DFT results

[strained cells' levels (r²SCAN, without spin-orbit coupling)] monoclinic GaSbS₄ (P2/m): electrons' deformation potential = 1.3 eV
[strained cells' levels (r²SCAN, without spin-orbit coupling)] InSbTe (Pnma), temperature: 600, bands: hse06, carriers: electrons, doping: 19: electrons' deformation potential = 2.0 eV